SnS$_2$ (Fdd2, orthorhombic) was studied in r²SCAN+rVV10, where its unit cell volume equals 2189 Å³ and its number of formula units Z equals 24. Ag$_2$MgSiSe$_4$ (I$\bar{4}$2m, tetragonal) was studied in PBEsol, where its unit cell volume equals 393.5 Å³ and its number of atoms in the cell equals 16. rock-salt SnP (Fm$\bar{3}$m, cubic) was studied in PET-OMat-S (machine-learned potential), where its unit cell volume (8 atoms) equals 175.4 Å³ and its volume per atom equals 21.92 Å³. Within r2SCAN, Mo$_4$W$_4$Ta (I4/mmm, tetragonal) is found to have a unit cell volume (Z = 2) of 287.8 Å³. Within SCAN, Zn2AgAl (F-43m) is found to have a unit cell volume of 242.3 Å³, a number of formula units Z of 4 and a volume per atom of 15.15 Å³. Within revTPSS, beta-RuP4 (P-1) is found to have a unit cell volume of 231.3 Å³ and a number of atoms in the cell of 15. ordered In$_{0.5}$Al$_{0.5}$Se (P$\bar{1}$, triclinic) was studied in HSE06, where its unit cell volume (8 atoms) equals 230.1 Å³. Within r²SCAN+D3(BJ), Sn$_2$TeS$_6$ (P$\bar{3}$1m, trigonal) is found to have a unit cell volume of 212.8 Å³, a number of atoms in the cell of 9 and a volume per atom of 23.65 Å³.